Calculated properties

Formula; Space group; Functional; Result
AlRb3Cl6; P21/c, #14; r²SCAN+rVV10; "mean Bader basin volume (Rb) 28.2 Å³; mean Bader basin volume (Al) 4.2 Å³; mean Bader basin volume (Cl) 34.0 Å³"
InPdZrSc; P4mm, #99; r2SCAN; "mean Bader basin volume (Sc) 11.7 Å³; mean Bader basin volume (Zr) 17.1 Å³; mean Bader basin volume (Pd) 24.0 Å³; mean Bader basin volume (In) 27.9 Å³"
Co3OF5; P21, #4; r²SCAN+U; "mean Bader basin volume (Co) 8.8 Å³; mean Bader basin volume (O) 13.1 Å³; mean Bader basin volume (F) 12.4 Å³"
Cs2Ag2NpTe4; C2/m; r²SCAN+rVV10; "mean Bader basin volume (Cs) 38.7 Å³; mean Bader basin volume (Ag) 22.2 Å³; mean Bader basin volume (Np) 22.4 Å³; mean Bader basin volume (Te) 42.5 Å³"